Calculated properties

TlCuOsCl₆ in No. 5 | r²SCAN+rVV10 shifted to the HSE06 gap | a-axis refractive index at 589 nm 0.78 | b-axis refractive index at 589 nm 1.50 | index of refraction for c-polarized light (589 nm) 2.00
Cr2GeO4F2 in Pnma | r²SCAN+U shifted to the HSE06 gap | a-axis refractive index at 589 nm 1.87 | b-axis refractive index at 589 nm 1.91 | index of refraction for c-polarized light (589 nm) 1.84
MgSc2Se4 in I-42d | r²SCAN shifted to the HSE06 gap | n⊥c (λ = 589 nm) 3.06 | index of refraction for c-polarized light (589 nm) 3.25
LuScO₃ in No. 62 | r²SCAN shifted to the HSE06 gap | a-axis refractive index at 589 nm 2.06 | b-axis refractive index at 589 nm 2.01 | index of refraction for c-polarized light (589 nm) 2.06